Crystal & Symmetry & Method & Result \\
\hline
pyrite-type platinum diantimonide & - & HISS & unit cell volume (12 atoms) 267.1 Å³ \\
monoclinic GeSi3O8 & C2/m, monoclinic & rSCAN & unit cell volume 195.1 Å³; number of atoms in the cell 24; volume per atom 8.129 Å³ \\
tetragonal V4SrO9 & P4/n, tetragonal & r2SCAN+rVV10 & unit cell volume (28 atoms) 355.0 Å³ \\
hexagonal Ga3Ru2Y & P6/mmm, hexagonal & PET-MAD-S 1.6 (machine-learned potential) & unit cell volume (Z = 1) 101.8 Å³ \\
RbCsMgBr4 & I4mm & PBEsol & unit cell volume 485.8 Å³; number of atoms in the cell 14; volume per atom 34.70 Å³ \\
orthorhombic SnGeO4 & Pnc2, orthorhombic & PBEsol & unit cell volume 127.2 Å³; number of formula units Z 2 \\
zircon (ZrSiO4) & - & vdW-DF & unit cell volume 274.6 Å³; number of formula units Z 4 \\
Co2NiCu & R3m & EAM (force field) & unit cell volume (hexagonal axes, Z = 3) 134.9 Å³ \\